Calculated properties

Compound  Symmetry  System  Method  Remark  Result
ScFeSr3O6  R-3c, rhombohedral  T = 300 K  r2SCAN+U  -  cubic anharmonic force as a percentage of the harmonic force at classical thermal displacements 14; percentage of the inverse lifetime of heat-carrying phonons due to four-phonon collisions 7; coherence contribution to lattice thermal conductivity in percent 12
Ba4Ti3O10  Fmm2  -  r2SCAN+rVV10, harmonic  -  lowest Γ-point optical phonon frequency (r2SCAN, negative if imaginary) 64 cm⁻¹; highest Γ-point phonon frequency without LO-TO splitting (r2SCAN) 659 cm⁻¹; lowest cell-doubling phonon frequency (r2SCAN, negative if imaginary) 28 cm⁻¹; r2SCAN most negative phonon frequency (0 if no imaginary modes) 0 cm⁻¹; highest r2SCAN phonon frequency 771 cm⁻¹; r²SCAN mean phonon frequency 304 cm⁻¹
Fm-3m Cu(111) on C2/c NdNbO4(010)  -  -  r2SCAN+rVV10 with HSE06 band edges  this method failed a lab check: a barrier's change between two metals on one substrate; 4f levels left out  Schottky barrier Φ_n 0.958 eV; Schottky barrier Φ_p 4.23 eV
Be2Ga2O5  Ima2  -  r²SCAN  -  total (electronic + ionic) dielectric constant 14.1